[DFT (r2SCAN)] RbAg7S4 (P4/n): volume of the unit cell (48 atoms) = 1030 Å³
[DFT (PBEsol)] AlGaN₂ (P4/mmm): volume of the unit cell = 35.55 Å³, number of formula units Z = 1